1. monoclinic Mn$_2$VO$_4$ in Cm: HSE06 calculated E$_g$ (direct) 1.19 eV
2. MgHg4Zn3Te8 in P3m1: r²SCAN average volume per atom 32.6 A^3/atom
3. α-quartz SiO2 in P3221, F on O's site next to Hf on Si's site: HSE06 binding energy for $\mathrm{F_{O}}^{•}$ + $\mathrm{Hf_{Si}}^{×}$ -> ($\mathrm{F_{O}}$–$\mathrm{Hf_{Si}}$)$^{•}$ (energy released on pairing) 0.95 eV, binding energy for $\mathrm{F_{O}}$′ + $\mathrm{Hf_{Si}}^{×}$ -> ($\mathrm{F_{O}}$–$\mathrm{Hf_{Si}}$)′ (energy released on pairing) 0.96 eV
4. rhombohedral GaCoF$_6$ in R$\bar{3}$: CHGNet 0.3.0 (machine-learned potential) incompressibility 37 GPa